Q: What does r2SCAN meta-GGA give for the tantalum 4f core state in tantalum oxyphosphate [Pnma] (reference: tantalum, in space group 229)?
A: The BE relative to the VBM is 24.32 eV, the XPS binding energy shift is 2.72 eV, the core-level binding energy shift due to initial-state effects is 0.61 eV and the final-state contribution to the core-level shift is 2.11 eV.

Q: What does r²SCAN shifted to the HSE06 gap give for K₂ZrO₆H₆ [R-3]?
A: The static index of refraction (electronic only) is 1.63, the electronic dielectric constant is 2.67, the index of refraction n for 589 nm light is 1.65, the long-wavelength birefringence is 0.019, the Δn(589 nm) is 0.019 and the ν_d is 54.

Q: What does r2SCAN meta-GGA give for Os₄Lu₃Si₁₃ [Pm-3n]?
A: The unscreened plasma energy of the conduction electrons is 1.98 eV, the lowest-energy plasmon is 19.74 eV, the solar absorptance α_s (opaque) is 53 %, the visible light transmission (VLT) through a 10 nm film is 22 % and the mean interband ε″ (800–2500 nm) is 21.

Task: estimate the r2SCAN meta-GGA result for PtRh₅ [P4/mmm].
Answer: volume-specific absorption cross-section σ_abs/V of a small sphere in H₂O (400–700 nm) 6.6 μm²/μm³ and volume-specific absorption cross-section σ_abs/V of a small sphere in H₂O (700–1350 nm) 1.4 μm²/μm³